{"formula": "orthorhombic ZnBiRbTe3", "sg": "Cmcm", "xc": "r2SCAN+rVV10", "unit cell volume [Å³]": 827.5, "number of formula units Z": 4, "volume per atom [Å³]": 34.48}
{"formula": "trigonal Mg2As2Te2S3", "sg": "P-3m1", "xc": "HSE06+D3", "unit cell volume [Å³]": 187.3, "number of formula units Z": 1}
{"formula": "AuPdSn2", "sg": "P-31m", "xc": "PBE", "unit cell volume [Å³]": 267.4, "number of atoms in the cell": 12}
{"formula": "hexagonal In12Ag7Ba2", "sg": "P-6", "xc": "r2SCAN", "unit cell volume (Z = 1) [Å³]": 515.3}
{"formula": "tetragonal CdPb4Se5", "sg": "I4/mmm", "xc": "PBEsol", "unit cell volume (20 atoms) [Å³]": 547.1, "volume per atom [Å³]": 27.35}
{"formula": "orthorhombic Y2S3", "sg": "Fddd", "xc": "r2SCAN", "unit cell volume [Å³]": 2086, "number of atoms in the cell": 80}
{"formula": "orthorhombic BeOsGe", "sg": "Fdd2", "xc": "r2SCAN", "unit cell volume [Å³]": 293.5, "number of atoms in the cell": 24}
{"formula": "monoclinic Sc2S3", "sg": "Cm", "xc": "r2SCAN+rVV10", "unit cell volume (Z = 10) [Å³]": 1052}